Simulation summary

We ran r²SCAN on Ba₂MgGa₂P₄ in No. 12 and found that its field gradient Vzz (Ba) is -4.48 ×10²¹ V/m², its field gradient's asymmetry (Ba) is 0.80, its quadrupole coupling size (Ba) is 25.5 MHz, its highest NQR line (Ba) is 14.1 MHz, its field gradient Vzz (Mg) is 3.00 ×10²¹ V/m² and its field gradient's asymmetry (Mg) is 0.03.
We ran WC on CsK₂TlCl₄ in No. 10 and found that its hole mass (harmonic mean over directions) is 1.742 m_e.
We ran r²SCAN on CaRhN in No. 131 and found that its bulk modulus is 109 GPa.
We ran r²SCAN on Rh₂Ir₇Pt in No. 2 and found that its states at the Fermi level per eV per atom of its element (Rh 4d) is 1.15, its states at the Fermi level per eV per atom of its element (Ir 5d) is 0.96 and its states at the Fermi level per eV per atom of its element (Pt 5d) is 0.77.